Computed values

Calculations on Zn2GeSiAs4 (space group I-4) with r²SCAN yield a cell volume V of 351.3 Å³, a number of formula units Z of 2 and a volume per atom of 21.95 Å³.
Calculations on Rh₂ZrSc (space group Fm3̄m, cubic) with SG4 yield a cell volume V of 268.8 Å³ and a number of atoms in the cell of 16.
With r²SCAN, we obtain for Ni₅GeSi (space group P4/mmm, tetragonal) a cell volume V (7 atoms) of 80.29 Å³.
With r²SCAN, we obtain for AcLaO₂Te (space group P4/mmm, tetragonal) a cell volume V of 471.6 Å³ and a number of formula units Z of 4.
With PET-OMat-S (machine-learned potential), we obtain for Ca₂BaSeO₆ (space group R3̄, rhombohedral) a cell volume V (hexagonal axes) of 445.2 Å³, a number of formula units Z of 3 and a volume per atom of 14.84 Å³.
Calculations on Ba2CuMgV2F14 (space group C2/c) with r2SCAN+U yield a cell volume V of 1052 Å³, a number of formula units Z of 4 and a volume per atom of 13.15 Å³.
Calculations on C₁₄H₁₄Cl₂N₂OZn (space group P1̄, triclinic) with r2SCAN+D3(BJ) yield a cell volume V (Z = 2) of 717.6 Å³ and a volume per atom of 10.55 Å³.
Calculations on V₂ZnO₆ (space group C2, monoclinic) with PBEsol (remark: doubtful: the cell's symmetry or starting geometry may have kept it from a lower structure) yield a cell volume V of 236.4 Å³ and a number of atoms in the cell of 18.
Calculations on AlVB (space group Cmcm, orthorhombic) with PET-OMAD-S (machine-learned potential) yield a cell volume V of 128.3 Å³ and a number of formula units Z of 4.
With r²SCAN, we obtain for Ta4C5 (space group I4/m) a cell volume V (Z = 2) of 216.5 Å³.
With r²SCAN, we obtain for TiNbSb (space group P4/nmm) a cell volume V (6 atoms) of 111.9 Å³.
Calculations on L21 InAu₂Hf with PBEsol yield a cell volume V of 298.8 Å³ and a number of formula units Z of 4.
Calculations on InPdLaO₄ (space group I4mm, tetragonal) with MACE-MPA-0 (machine-learned potential) yield a cell volume V of 192.3 Å³ and a number of formula units Z of 2.
With r²SCAN, we obtain for Ir₅Ta₂Si (space group Cmc2₁, orthorhombic) a cell volume V of 2392 Å³, a number of atoms in the cell of 160 and a volume per atom of 14.95 Å³.
Calculations on rocksalt TbTe with r²SCAN yield a cell volume V (8 atoms) of 234.7 Å³.
Calculations on Ag₂GeSSe₂ (space group Cmc2₁, orthorhombic) with r²SCAN yield a cell volume V (Z = 4) of 585.8 Å³ and a volume per atom of 24.41 Å³.
With PBE+D3(BJ), we obtain for α-MgCl2 (space group R-3m) a cell volume V (hexagonal axes) of 199.1 Å³, a number of formula units Z of 3 and a volume per atom of 22.12 Å³.
With r²SCAN, we obtain for W5TiAl2 (space group P-4m2) a cell volume V of 123.3 Å³, a number of atoms in the cell of 8 and a volume per atom of 15.41 Å³.
With LDA, we obtain for GeSi₅C₆ (space group P31m, trigonal) a cell volume V of 123.6 Å³ and a number of atoms in the cell of 12.
Calculations on Mn₄NaO₈ (space group P4₂/m, tetragonal) with r2SCAN+U yield a cell volume V (Z = 4) of 559.0 Å³.
Calculations on Hg₃Se₂Br₂ (space group C2/m, monoclinic) with SCAN yield a cell volume V (56 atoms) of 1672 Å³.
Calculations on In2GaAs3 (space group Imm2) with PBEsol yield a cell volume V of 315.5 Å³ and a number of atoms in the cell of 12.
Calculations on In6TeSe2S3 (space group P3m1) with LDA yield a cell volume V of 324.9 Å³, a number of formula units Z of 1 and a volume per atom of 27.08 Å³.
With HSEsol, we obtain for CuPt-ordered AlInP₂ (space group R3m, rhombohedral) a cell volume V (hexagonal axes) of 270.4 Å³ and a number of formula units Z of 3.